* Y$_{2}$SeSCl$_{2}$ [Pmm2]: MACE-MPA-0+D3(BJ) (machine-learned potential) unit cell volume (6 atoms) 163.9 Å³
* Ba$_{2}$WMoO$_{8}$ [I$\bar{4}$]: DFT-PBEsol unit cell volume 393.6 Å³, number of atoms in the cell 24